crystal	space group	method	result
Ir1 K1 S2	P-3m1, no. 164	DFT (LDA)	cell volume V (4 atoms) 77.34 Å³
Ca2 O6 Pb1 Sn1	P21/c, no. 14	DFT-PBEsol	cell volume V (Z = 2) 259.8 Å³
Al1 Fe4 Ga1 N2	P-6m2, no. 187	DFT-PBEsol	cell volume V 81.55 Å³; number of atoms in the cell 8; volume per atom 10.19 Å³
LiRh	Pm-3m	DFT-r2SCAN	cell volume V 24.08 Å³; number of formula units Z 1
KNdSe2	R-3m	DFT-PBEsol	cell volume V (hexagonal axes) 359.2 Å³; number of atoms in the cell 12
Br1 I1 O1 Rb4	I4mm, no. 107	SevenNet-0 (machine-learned potential)	cell volume V 557.2 Å³; number of formula units Z 2; volume per atom 39.80 Å³
Bi1 Li1	R-3m, no. 166	SevenNet-l3i5 (machine-learned potential)	cell volume V (hexagonal axes) 147.6 Å³; number of atoms in the cell 6
Br12 Os1 Te2	C2/m, no. 12	r2SCAN+rVV10	cell volume V 976.4 Å³; number of atoms in the cell 30
La1 Nb1 O4	P2/c, no. 13	DFT (LDA)	cell volume V 158.2 Å³; number of formula units Z 2
O2 Pb1	Pnma, no. 62	DFT-r2SCAN	cell volume V 160.0 Å³; number of formula units Z 4
C18H16Cl2N4Pd	P-1, no. 2	HSE06+D3	cell volume V 435.3 Å³; number of formula units Z 1
Cu2 In1 Sb1	Pmmm, no. 47	DFT-PBEsol	cell volume V 75.83 Å³; number of formula units Z 1
Ir1 Mn1 O6 Ti1	P21/c, no. 14	r2SCAN+U	cell volume V 728.6 Å³; number of formula units Z 8
As1 S1 Se1	C2/m, no. 12	r2SCAN+rVV10	cell volume V (Z = 4) 271.8 Å³
B2 O6 Pb1 Si1	R-3, no. 148	r2SCAN+rVV10	cell volume V (hexagonal axes) 308.6 Å³; number of atoms in the cell 30
BaSb2O6	P-31m	DFT-r2SCAN	cell volume V (9 atoms) 142.6 Å³
Sc8CP3Te3	R-3m	DFT-r2SCAN	cell volume V (hexagonal axes) 1008 Å³; number of atoms in the cell 45
As4 S3	R-3m, no. 166	r2SCAN+D3(BJ)	cell volume V (hexagonal axes) 448.5 Å³; number of atoms in the cell 21; volume per atom 21.36 Å³
In2 Zn1	I4/mcm, no. 140	HSE12s+SOC	cell volume V (Z = 4) 272.3 Å³
Co1 La1 Pd1 Si2	I-4m2, no. 119	DFT-PBEsol	cell volume V (Z = 2) 167.9 Å³
Pd1 S2	C2/m, no. 12	r2SCAN+rVV10	cell volume V 110.6 Å³; number of atoms in the cell 6; volume per atom 18.44 Å³
O1 Zn1	F-43m, no. 216	DFT-PBE	cell volume V 98.57 Å³; number of atoms in the cell 8
ferruccite (NaBF4)	Cmcm, no. 63	r2SCAN+D4	cell volume V (24 atoms) 275.1 Å³; volume per atom 11.46 Å³
Co2 Na1 O4	C2/m, no. 12	DFT-r2SCAN	cell volume V (Z = 2) 147.1 Å³